First-principles data

Rh3Ta2 (Fdd2) was studied in r²SCAN, where its (ρλ)_max (worst transport axis) equals 31.3 ×10⁻¹⁶ Ω m².

Within r²SCAN+U, Co2O9Sr3Ti (C2) is found to have a (ρλ)_max (worst transport axis) of 208 ×10⁻¹⁶ Ω m² and a spin polarisation of the current of 78 %.

Within r²SCAN, ZrCoGe3 (Cmmm) is found to have a (ρλ)_max (worst transport axis) of 51.5 ×10⁻¹⁶ Ω m².

La3Au4Ge4 (Immm) was studied in r²SCAN, where its (ρλ)_max (worst transport axis) equals 55.5 ×10⁻¹⁶ Ω m².